DFT results

Calculations on LaGdO3 (Pnma) with PBEsol, at the ground state's structure yield an estimated energy separation from the Ce³⁺ 5d state to the conduction band minimum of 0.42 eV.
With DFT-r2SCAN, we obtain for IrNd3 (Pnma) a nearest-neighbour Nd–Ir distance of 2.84 Å.